DFT results

r2SCAN predicts that BaBiO2I (Cmcm) (at 300 K) has a κ<sub>lat</sub> of 2.8 W/(m·K), a lattice contribution to thermal conductivity in the isotopically pure limit of 2.8 W/(m·K), a polycrystalline lattice thermal conductivity (100 nm grain size) of 2.2 W/(m·K), a lattice thermal diffusivity of 1.9 mm²/s, a volumetric heat capacity at constant volume of 1.46 MJ/(m³ K) and a heat-capacity-weighted anharmonic phonon linewidth as a percentage of frequency of 2.3.

r2SCAN+U predicts that V<sub>2</sub>NbO<sub>6</sub> (P1, #1) (temp. 600 K) has a κ<sub>lat</sub> of 4.5 W/(m·K), a lattice contribution to thermal conductivity in the isotopically pure limit of 4.5 W/(m·K), a polycrystalline lattice thermal conductivity (100 nm grain size) of 3.6 W/(m·K), a lattice thermal diffusivity of 1.3 mm²/s, a volumetric heat capacity at constant volume of 3.31 MJ/(m³ K) and a heat-capacity-weighted anharmonic phonon linewidth as a percentage of frequency of 3.8.

r2SCAN+U gives orthorhombic perovskite CoNdO<sub>3</sub> (temp. 300 K) a κ<sub>lat</sub> of 6.5 W/(m·K), a lattice contribution to thermal conductivity in the isotopically pure limit of 6.6 W/(m·K), a polycrystalline lattice thermal conductivity (100 nm grain size) of 4.0 W/(m·K), a lattice thermal diffusivity of 2.2 mm²/s, a volumetric heat capacity at constant volume of 2.96 MJ/(m³ K) and a heat-capacity-weighted anharmonic phonon linewidth as a percentage of frequency of 2.1.

r2SCAN predicts that ZnCu<sub>2</sub>CaBa<sub>2</sub>O<sub>6</sub> (P4/mmm, #123) (temp. 300 K) has a κ<sub>lat</sub> of 3.5 W/(m·K), a lattice contribution to thermal conductivity in the isotopically pure limit of 3.5 W/(m·K), a polycrystalline lattice thermal conductivity (100 nm grain size) of 2.8 W/(m·K), a lattice thermal diffusivity of 1.5 mm²/s, a volumetric heat capacity at constant volume of 2.28 MJ/(m³ K) and a heat-capacity-weighted anharmonic phonon linewidth as a percentage of frequency of 3.6.